Compound, Space group, Theory, Result
perovskite calcium hafnate, -, r²SCAN, EFG tensor eigenvalue Vzz for Ca -2.51 ×10²¹ V/m²; quadrupole asymmetry parameter for calcium 0.25; magnitude of e²qQ/h at the Ca site 2.47 MHz; highest Ca NQR frequency 0.527 MHz; EFG tensor eigenvalue Vzz for Hf 5.24 ×10²¹ V/m²; quadrupole asymmetry parameter for hafnium 0.53
monoclinic TlIBr4, C2/c, r2SCAN+rVV10, EFG tensor eigenvalue Vzz for Tl -2.91 ×10²¹ V/m²; quadrupole asymmetry parameter for thallium 0.43; EFG tensor eigenvalue Vzz for I 169 ×10²¹ V/m²; quadrupole asymmetry parameter for iodine 0.00; magnitude of e²qQ/h at the I site 2811 MHz; highest I NQR frequency 843 MHz
RbTl2NpF8, I-4m2, r2SCAN+U, EFG tensor eigenvalue Vzz for Rb -2.93 ×10²¹ V/m²; quadrupole asymmetry parameter for rubidium 0.08; magnitude of e²qQ/h at the Rb site 9.47 MHz; highest Rb NQR frequency 4.74 MHz; EFG tensor eigenvalue Vzz for F 6.72 ×10²¹ V/m²; quadrupole asymmetry parameter for fluorine 0.26
hexagonal Mg3Ni2PtIn3, P-62m, r²SCAN, EFG tensor eigenvalue Vzz for Mg -1.40 ×10²¹ V/m²; quadrupole asymmetry parameter for magnesium 0.31; magnitude of e²qQ/h at the Mg site 6.72 MHz; highest Mg NQR frequency 1.98 MHz; EFG tensor eigenvalue Vzz for Ni 1.61 ×10²¹ V/m²; quadrupole asymmetry parameter for nickel 0.00
orthorhombic CaZr4N6, Cmcm, r²SCAN, EFG tensor eigenvalue Vzz for Ca 3.60 ×10²¹ V/m²; quadrupole asymmetry parameter for calcium 0.02; magnitude of e²qQ/h at the Ca site 3.56 MHz; highest Ca NQR frequency 0.762 MHz
tetragonal TiNi5Zn2, I4/mmm, r²SCAN, EFG tensor eigenvalue Vzz for Ti -0.69 ×10²¹ V/m²; quadrupole asymmetry parameter for titanium 0.00; magnitude of e²qQ/h at the Ti site 4.13 MHz; highest Ti NQR frequency 0.885 MHz; EFG tensor eigenvalue Vzz for Zn -1.85 ×10²¹ V/m²; quadrupole asymmetry parameter for zinc 0.00
orthorhombic Ho3Cu4Ge4, Immm, r²SCAN, EFG tensor eigenvalue Vzz for Cu -1.73 ×10²¹ V/m²; quadrupole asymmetry parameter for copper 0.73; magnitude of e²qQ/h at the Cu site 9.21 MHz; highest Cu NQR frequency 4.99 MHz
monoclinic BeFeGe2O6, C2/c, r2SCAN+U, EFG tensor eigenvalue Vzz for Ge -5.71 ×10²¹ V/m²; quadrupole asymmetry parameter for germanium 0.50; magnitude of e²qQ/h at the Ge site 27.1 MHz; highest Ge NQR frequency 4.42 MHz
orthorhombic BaCuBi2, Cmcm, r2SCAN+rVV10, EFG tensor eigenvalue Vzz for Ba 1.39 ×10²¹ V/m²; quadrupole asymmetry parameter for barium 0.46; magnitude of e²qQ/h at the Ba site 7.95 MHz; highest Ba NQR frequency 4.11 MHz; EFG tensor eigenvalue Vzz for Cu 1.36 ×10²¹ V/m²; quadrupole asymmetry parameter for copper 0.35
tetragonal CaNi4In6, I-42m, r²SCAN, EFG tensor eigenvalue Vzz for Ca 2.15 ×10²¹ V/m²; quadrupole asymmetry parameter for calcium 0.00; magnitude of e²qQ/h at the Ca site 2.12 MHz; highest Ca NQR frequency 0.455 MHz; EFG tensor eigenvalue Vzz for Ni -2.10 ×10²¹ V/m²; quadrupole asymmetry parameter for nickel 0.93
YSc2Cu4Ge2Si2, Immm, r²SCAN, EFG tensor eigenvalue Vzz for Cu -1.22 ×10²¹ V/m²; quadrupole asymmetry parameter for copper 0.56; magnitude of e²qQ/h at the Cu site 6.47 MHz; highest Cu NQR frequency 3.40 MHz; EFG tensor eigenvalue Vzz for Ge 5.91 ×10²¹ V/m²; quadrupole asymmetry parameter for germanium 0.90
tetragonal Co4Ni4Pt5, I4/m, r²SCAN, EFG tensor eigenvalue Vzz for Co 2.43 ×10²¹ V/m²; quadrupole asymmetry parameter for cobalt 0.90; magnitude of e²qQ/h at the Co site 24.6 MHz; highest Co NQR frequency 4.82 MHz; EFG tensor eigenvalue Vzz for Ni 2.07 ×10²¹ V/m²; quadrupole asymmetry parameter for nickel 0.24